La2Y2CBi2 in I4/mmm / r2SCAN+rVV10 / DOS at the Fermi level (SOC included): 0.75 per eV per atom
Mg5Pt2Ag in Pbam / DFT (r2SCAN) / DOS at the Fermi level (SOC included): 0.28 per eV per atom